r²SCAN predicts that Y3Ag3In8 (space group Immm) has a 400–700 nm absorption cross section per volume of a sphere in water in the small-particle limit of 12 μm²/μm³ and a 700–1350 nm absorption cross section per volume of a sphere in water in the small-particle limit of 3.6 μm²/μm³.

r²SCAN gives Ti4GeC3 MAX phase a 400–700 nm absorption cross section per volume of a sphere in water in the small-particle limit of 13 μm²/μm³ and a 700–1350 nm absorption cross section per volume of a sphere in water in the small-particle limit of 4.7 μm²/μm³.

r²SCAN gives Ta3Al5 (space group Cmmm) a 400–700 nm absorption cross section per volume of a sphere in water in the small-particle limit of 14 μm²/μm³ and a 700–1350 nm absorption cross section per volume of a sphere in water in the small-particle limit of 4.9 μm²/μm³.

r²SCAN predicts that Ni2GaP (space group P2_1/c) has a 400–700 nm absorption cross section per volume of a sphere in water in the small-particle limit of 15 μm²/μm³ and a 700–1350 nm absorption cross section per volume of a sphere in water in the small-particle limit of 5.5 μm²/μm³.

r²SCAN predicts that La2Cu2SnSi (space group P-6m2) has a 400–700 nm absorption cross section per volume of a sphere in water in the small-particle limit of 16 μm²/μm³ and a 700–1350 nm absorption cross section per volume of a sphere in water in the small-particle limit of 6.0 μm²/μm³.

r²SCAN predicts that LaMn2P2 (space group I4/mmm) has a 400–700 nm absorption cross section per volume of a sphere in water in the small-particle limit of 13 μm²/μm³ and a 700–1350 nm absorption cross section per volume of a sphere in water in the small-particle limit of 4.8 μm²/μm³.

r²SCAN predicts that AgTeSe2 (space group I4/mmm) has a 400–700 nm absorption cross section per volume of a sphere in water in the small-particle limit of 41 μm²/μm³ and a 700–1350 nm absorption cross section per volume of a sphere in water in the small-particle limit of 1.1 μm²/μm³.

r²SCAN predicts that Sc4HfN5 (space group Immm) has a 400–700 nm absorption cross section per volume of a sphere in water in the small-particle limit of 3.1 μm²/μm³ and a 700–1350 nm absorption cross section per volume of a sphere in water in the small-particle limit of 30 μm²/μm³.

r²SCAN predicts that V3Pd (space group Cmmm) has a 400–700 nm absorption cross section per volume of a sphere in water in the small-particle limit of 11 μm²/μm³ and a 700–1350 nm absorption cross section per volume of a sphere in water in the small-particle limit of 3.8 μm²/μm³.

r²SCAN predicts that Ta3C2 (space group R-3c) has a 400–700 nm absorption cross section per volume of a sphere in water in the small-particle limit of 13 μm²/μm³ and a 700–1350 nm absorption cross section per volume of a sphere in water in the small-particle limit of 4.3 μm²/μm³.

r2SCAN+rVV10 gives BaYS2 (space group R-3m) a 400–700 nm absorption cross section per volume of a sphere in water in the small-particle limit of 9.7 μm²/μm³ and a 700–1350 nm absorption cross section per volume of a sphere in water in the small-particle limit of 43 μm²/μm³.

r²SCAN predicts that CaMg2Ir (space group Pnma) has a 400–700 nm absorption cross section per volume of a sphere in water in the small-particle limit of 22 μm²/μm³ and a 700–1350 nm absorption cross section per volume of a sphere in water in the small-particle limit of 5.7 μm²/μm³.

r²SCAN gives LaCu2Al5 (space group Immm) a 400–700 nm absorption cross section per volume of a sphere in water in the small-particle limit of 9.9 μm²/μm³ and a 700–1350 nm absorption cross section per volume of a sphere in water in the small-particle limit of 4.0 μm²/μm³.

r²SCAN gives LaCuGa2 (space group Cmmm) a 400–700 nm absorption cross section per volume of a sphere in water in the small-particle limit of 19 μm²/μm³ and a 700–1350 nm absorption cross section per volume of a sphere in water in the small-particle limit of 6.9 μm²/μm³.

r²SCAN predicts that La2Ag3Zn4Al (space group P-4m2) has a 400–700 nm absorption cross section per volume of a sphere in water in the small-particle limit of 26 μm²/μm³ and a 700–1350 nm absorption cross section per volume of a sphere in water in the small-particle limit of 4.9 μm²/μm³.

r²SCAN predicts that Sc4Zn2GaAl (space group R-3m) has a 400–700 nm absorption cross section per volume of a sphere in water in the small-particle limit of 15 μm²/μm³ and a 700–1350 nm absorption cross section per volume of a sphere in water in the small-particle limit of 3.1 μm²/μm³.

r²SCAN gives YIrSn (space group P-62m) a 400–700 nm absorption cross section per volume of a sphere in water in the small-particle limit of 11 μm²/μm³ and a 700–1350 nm absorption cross section per volume of a sphere in water in the small-particle limit of 6.7 μm²/μm³.

r²SCAN predicts that Nb4WMn5 (space group P4/mmm) has a 400–700 nm absorption cross section per volume of a sphere in water in the small-particle limit of 7.3 μm²/μm³ and a 700–1350 nm absorption cross section per volume of a sphere in water in the small-particle limit of 2.4 μm²/μm³.

r²SCAN predicts that ordered Ga0.2Al0.8 (space group R-3m) has a 400–700 nm absorption cross section per volume of a sphere in water in the small-particle limit of 2.4 μm²/μm³ and a 700–1350 nm absorption cross section per volume of a sphere in water in the small-particle limit of 0.84 μm²/μm³.

r²SCAN predicts that MgTa2Ir2 (space group P4/mbm) has a 400–700 nm absorption cross section per volume of a sphere in water in the small-particle limit of 11 μm²/μm³ and a 700–1350 nm absorption cross section per volume of a sphere in water in the small-particle limit of 4.4 μm²/μm³.

r2SCAN+rVV10 gives In2SnBi (space group P4mm) a 400–700 nm absorption cross section per volume of a sphere in water in the small-particle limit of 4.9 μm²/μm³ and a 700–1350 nm absorption cross section per volume of a sphere in water in the small-particle limit of 1.2 μm²/μm³.

r²SCAN gives YIr3Zn2 (space group P6/mmm) a 400–700 nm absorption cross section per volume of a sphere in water in the small-particle limit of 20 μm²/μm³ and a 700–1350 nm absorption cross section per volume of a sphere in water in the small-particle limit of 3.2 μm²/μm³.

r²SCAN gives Zr5RhSb3 (space group P63/mcm) a 400–700 nm absorption cross section per volume of a sphere in water in the small-particle limit of 13 μm²/μm³ and a 700–1350 nm absorption cross section per volume of a sphere in water in the small-particle limit of 5.0 μm²/μm³.

r2SCAN+rVV10 gives CaZn2BiSb (space group P3m1) a 400–700 nm absorption cross section per volume of a sphere in water in the small-particle limit of 5.2 μm²/μm³ and a 700–1350 nm absorption cross section per volume of a sphere in water in the small-particle limit of 0.91 μm²/μm³.